First-principles data

Calculations on LiNi2P3O10 (P21/m) (at 600 K) with r2SCAN+U yield a phonon frequency below which 50% of the heat is carried for a grain size of 100 nm of 76 cm^-1 and a phonon frequency below which 90% of the heat is carried for a grain size of 100 nm of 252 cm^-1.
With r2SCAN+rVV10, we obtain for Ag2SiTe3 (Cmc2_1) (temp. 300 K) a phonon frequency below which 50% of the heat is carried for a grain size of 100 nm of 23 cm^-1 and a phonon frequency below which 90% of the heat is carried for a grain size of 100 nm of 91 cm^-1.
Calculations on BaSrGaGeN (P2_1/m) (temp. 600 K) with r2SCAN+rVV10 yield a phonon frequency below which 50% of the heat is carried for a grain size of 100 nm of 52 cm^-1 and a phonon frequency below which 90% of the heat is carried for a grain size of 100 nm of 108 cm^-1.
Calculations on Cu2AlBS4 (I-4) (temp. 600 K) with r2SCAN meta-GGA yield a phonon frequency below which 50% of the heat is carried for a grain size of 100 nm of 54 cm^-1 and a phonon frequency below which 90% of the heat is carried for a grain size of 100 nm of 106 cm^-1.
Calculations on ZrSnSeS3 (Pmn21) (at 300 K) with r2SCAN+rVV10 yield a phonon frequency below which 50% of the heat is carried for a grain size of 100 nm of 53 cm^-1 and a phonon frequency below which 90% of the heat is carried for a grain size of 100 nm of 107 cm^-1.
Calculations on ZrAuIn (F-43m) (temp. 300 K) with r2SCAN meta-GGA yield a phonon frequency below which 50% of the heat is carried for a grain size of 100 nm of 73 cm^-1 and a phonon frequency below which 90% of the heat is carried for a grain size of 100 nm of 140 cm^-1.
Calculations on BaLa2IrO6(O2) (P2/m) (temp. 300 K) with r2SCAN meta-GGA yield a phonon frequency below which 50% of the heat is carried for a grain size of 100 nm of 75 cm^-1 and a phonon frequency below which 90% of the heat is carried for a grain size of 100 nm of 307 cm^-1.
With r2SCAN+rVV10, we obtain for CrTi2S6 (C2/m) (temp. 300 K) a phonon frequency below which 50% of the heat is carried for a grain size of 100 nm of 74 cm^-1 and a phonon frequency below which 90% of the heat is carried for a grain size of 100 nm of 166 cm^-1.
Calculations on Cr2O5 (Pmmn) (temp. 300 K) with r2SCAN+U+rVV10 yield a phonon frequency below which 50% of the heat is carried for a grain size of 100 nm of 98 cm^-1 and a phonon frequency below which 90% of the heat is carried for a grain size of 100 nm of 385 cm^-1.
With r2SCAN meta-GGA, we obtain for BaSr2Y6O12 (P-6) (at 300 K) a phonon frequency below which 50% of the heat is carried for a grain size of 100 nm of 93 cm^-1 and a phonon frequency below which 90% of the heat is carried for a grain size of 100 nm of 230 cm^-1.
Calculations on Sr2MnGaTe5 (Cmc21) (at 300 K) with r2SCAN+rVV10 yield a phonon frequency below which 50% of the heat is carried for a grain size of 100 nm of 42 cm^-1 and a phonon frequency below which 90% of the heat is carried for a grain size of 100 nm of 89 cm^-1.
With r2SCAN meta-GGA, we obtain for YBiO3 (C2/c) (temp. 300 K) a phonon frequency below which 50% of the heat is carried for a grain size of 100 nm of 57 cm^-1 and a phonon frequency below which 90% of the heat is carried for a grain size of 100 nm of 225 cm^-1.